Computed values

## Sc₂SSe₂ (R-3m)
r2SCAN+D3(BJ) results
directionally averaged hole effective mass (harmonic mean): 0.729 m₀

## half-Heusler PbPdZr (F-43m)
r²SCAN results
directionally averaged hole effective mass (harmonic mean): 0.465 m₀
Hill shear modulus: 52.53 GPa
Hill Young's modulus EH: 137.4 GPa
elastic constant C11: 178.5 GPa
elastic constant C12: 89.17 GPa

## K₄H₂ClBr (P2/m)
WC results
remark: doubtful
directionally averaged hole effective mass (harmonic mean): 3.271 m₀

## InAcLi₂Se₃S (Cm)
r²SCAN results
directionally averaged hole effective mass (harmonic mean): 0.714 m₀

## AlB₄P₅ (Imm2)
r²SCAN results
remark: doubtful
directionally averaged hole effective mass (harmonic mean): 0.362 m₀

## MgGeSbAs (I212121), 3 + 3 superlattice
HSE06 results
directionally averaged hole effective mass (harmonic mean): 0.187 m₀

## Mo₂W₂SeTe₇ (P3m1), +2% uniaxial strain along [1-100]
rev-vdW-DF2 results
directionally averaged hole effective mass (harmonic mean): 1.353 m₀
strain energy Es: 3.694 meV per atom
longitudinal stress in uniaxial tension (+) or compression (−): 2.408 GPa

## NaGaW2O8 (P-3m1)
LDA results
remark: doubtful
directionally averaged hole effective mass (harmonic mean): 2.670 m₀

## magnesium metagermanate (P2₁/m)
r²SCAN results
directionally averaged hole effective mass (harmonic mean): 3.126 m₀

## Li₂NaKSe₂ (P4mm)
r²SCAN results
remark: doubtful
directionally averaged hole effective mass (harmonic mean): 0.803 m₀

## CdSiAsP (I212121), 1 + 1 superlattice
PBEsol results
directionally averaged hole effective mass (harmonic mean): 0.196 m₀

## AuCaSrSb (F-43m)
LDA results
directionally averaged hole effective mass (harmonic mean): 0.084 m₀

## C₁₀H₈N₂ (P2₁/c)
r2SCAN+D3(BJ) results
remark: doubtful
directionally averaged hole effective mass (harmonic mean): 3.989 m₀

## Al₂YLaO₆ (Imm2)
LAK results
remark: doubtful
directionally averaged hole effective mass (harmonic mean): 1.690 m₀

## C₁₆H₁₁N₃ (P-1)
LDA results
remark: doubtful
directionally averaged hole effective mass (harmonic mean): 2.725 m₀

## Cd2HgZnS4 (P3m1)
AM05 results
directionally averaged hole effective mass (harmonic mean): 0.296 m₀
Hill shear modulus: 18.99 GPa
Hill Young's modulus EH: 51.47 GPa
elastic constant C11: 83.37 GPa
elastic constant C12: 47.50 GPa

## MgBaAsH (P4/nmm)
r²SCAN results
directionally averaged hole effective mass (harmonic mean): 0.630 m₀
Hill shear modulus: 27.31 GPa
Hill Young's modulus EH: 66.58 GPa
elastic constant C11: 96.79 GPa
elastic constant C12: 12.37 GPa

## Al₂Rb₂As₂O (C2/m)
LDA results
remark: doubtful
directionally averaged hole effective mass (harmonic mean): 1.195 m₀

## Mg₄Cd₂S₃Se₃ (P3m1)
r²SCAN results
directionally averaged hole effective mass (harmonic mean): 0.497 m₀

## SnIn₂SrO₆ (R-3)
LDA results
remark: doubtful
directionally averaged hole effective mass (harmonic mean): 2.117 m₀

## GaLuCl₆ (C2)
r2SCAN+D3(BJ) results
remark: doubtful
directionally averaged hole effective mass (harmonic mean): 1.801 m₀

## half-Heusler GaPtTa
rMGGAC results
remark: doubtful
directionally averaged hole effective mass (harmonic mean): 0.304 m₀

## POCl₃ (Pmn2₁)
rev-vdW-DF2 results
remark: doubtful
directionally averaged hole effective mass (harmonic mean): 2.587 m₀

## Nb₂Mg₂S₇ (C2/m)
PBEsol results
directionally averaged hole effective mass (harmonic mean): 0.727 m₀
Hill shear modulus: 14.12 GPa
Hill Young's modulus EH: 37.93 GPa
Poisson's ratio (Hill): 0.343
isotropic aggregate VP: 4.540 km/s